Calculations on amorphous Co78B22 with r²SCAN (remark: a learned potential made the glass; this method failed its lab check) yield a vibrational contribution to the thermal conductivity at room temperature of 0.96 W/(m K).